Calculated properties

| Formula | Symmetry | Method | Result |
|---|---|---|---|
| Al4 C6 Ti3 | R-3m | DFT (PBEsol) | volume of the unit cell (hexagonal axes, Z = 3) 416.2 Å³ |
| Fe4 La1 Mg1 | F-43m | r2SCAN meta-GGA | volume of the conventional unit cell (24 atoms) 390.2 Å³ |
| F6 Mo1 Pb1 | P-1 | r2SCAN meta-GGA | unit-cell volume (8 atoms) 107.4 Å³; volume per atom 13.43 Å³ |
| ZnBe3Se4 | P63mc | r2SCAN meta-GGA | volume of the unit cell 296.3 Å³; number of formula units Z 2; volume per atom 18.52 Å³ |
| Ba2 O6 Ta1 Ti1 | P4/mmm | SCAN+rVV10 | volume of the conventional unit cell (10 atoms) 131.9 Å³; volume per atom 13.19 Å³ |
| Ni6 Sb1 Si1 | P4/mmm | r2SCAN meta-GGA | unit cell volume 91.90 Å³; number of atoms in the cell 8; volume per atom 11.49 Å³ |
| Mg1 O5 Zn4 | Cmc21 | r2SCAN meta-GGA | volume of the unit cell 472.4 Å³; number of formula units Z 4; volume per atom 11.81 Å³ |
| Mo1 N3 Ta2 | R32 | r2SCAN meta-GGA | unit-cell volume (hexagonal axes) 189.8 Å³; number of formula units Z 3; volume per atom 10.55 Å³ |
| Au1 P1 Sr1 | P-6m2 | r2SCAN meta-GGA | unit cell volume (3 atoms) 69.75 Å³ |
| O3 Pt1 S1 Ti1 | Cm | DFT (PBEsol) | unit cell volume (Z = 4) 297.5 Å³; volume per atom 12.39 Å³ |
| Au2 O4 Zn1 | Fd-3m | r2SCAN meta-GGA | cell volume V 725.1 Å³; number of atoms in the cell 56; volume per atom 12.95 Å³ |
| KPt3IrO8 | R-3m | r2SCAN meta-GGA | volume of the unit cell (hexagonal axes, Z = 3) 638.4 Å³; volume per atom 16.37 Å³ |
| Ag1 Al1 Li2 | F-43m | PET-MAD-S 1.6 (machine-learned potential) | volume of the unit cell 247.2 Å³; number of atoms in the cell 16 |
| Ge2 Hf2 Ta1 V1 | Immm | DFT (PBEsol) | unit cell volume (12 atoms) 202.7 Å³ |
| Al2 Ga2 N1 P3 | Fmm2 | PET-OMat-S (machine-learned potential) | conventional cell volume 573.5 Å³; number of formula units Z 4; volume per atom 17.92 Å³ |
| As1 F8 Mn1 | C2 | r2SCAN+U+rVV10 | unit cell volume (20 atoms) 238.0 Å³ |